First-principles data

[hybrid DFT (HSE06)] scheelite calcium wolframate, Ca_W center: transition level above valence band (+4/+2) = 1.13 eV, transition level below conduction band (+4/+2) = 4.55 eV, transition level above valence band (+2/+1) = 1.20 eV, transition level below conduction band (+2/+1) = 4.48 eV, transition level above valence band (+1/0) = 1.71 eV, transition level below conduction band (+1/0) = 3.98 eV